First-principles data

We ran DFT (r2SCAN) on SnB4O7 (space group Pmn21) and found that its ferroelectric switching barrier (upper bound) is 232 meV/atom, its upper bound to the double-well depth of the polar distortion is 71.9 meV/atom and its energy difference ΔE (non-polar reference minus polar structure) is 71.9 meV/atom.

When NiAsO3 (space group No. 1) is calculated with r2SCAN+U, the ferroelectric switching barrier (upper bound) is 267 meV/atom, the upper bound to the double-well depth of the polar distortion is 267 meV/atom and the energy difference ΔE (non-polar reference minus polar structure) is 267 meV/atom.

We ran DFT (r2SCAN) on CdSiN2 (space group No. 33) and found that its ferroelectric switching barrier (upper bound) is 442 meV/atom, its ideal polarisation reversal field (upper limit) is 75.6 MV/cm and its energy difference ΔE (non-polar reference minus polar structure) is 442 meV/atom.